DFT results

## α-MnMoO4-type CrVO4 (C2/m), at 600 K
r2SCAN+U results
frequency below which phonons contribute 50% of κL in 100 nm grains: 84 cm^-1
frequency below which phonons contribute 90% of κL in 100 nm grains: 333 cm^-1

## Fr2HgCl2F2 (I4/mmm)
r2SCAN+rVV10 results
EFG Vzz (F): 7.91 ×10²¹ V/m²
η of the EFG at F: 0.13

## CrNi2Rh (P4/mmm)
r2SCAN meta-GGA results
formation enthalpy: -0.04 eV atom⁻¹

## Dy2Sn2O7 (Fd-3m), temperature: 300, grain: 20, mass of: Dy, mass: 120.0
Boltzmann equation in the hybrid HSE06, with Dy's mass set to 120 results
relative coherence contribution to the lattice thermal conductivity at room temperature (BTE, HSE06, mass of one element modified): 17.64 %
relative contribution of four-phonon processes to the scattering of heat-carrying modes at room temperature, from the HSE06 Boltzmann transport equation with the atomic mass of one element modified: 14.8 %
MFP above which phonons carry half of the heat at room temperature (HSE06 Boltzmann transport, mass of one element altered): 23.8 nm
a-axis phonon thermal conductivity κph at room temperature from HSE06 Boltzmann transport with one element's mass artificially changed: 3.10 W/m-K
lattice thermal conductivity along the b axis at room temperature from the Boltzmann transport equation in HSE06 with the atomic mass of one element changed: 3.10 W/m-K
lattice thermal conductivity along the c axis at room temperature (BTE, HSE06) with the atomic mass of one element altered: 3.10 W/m-K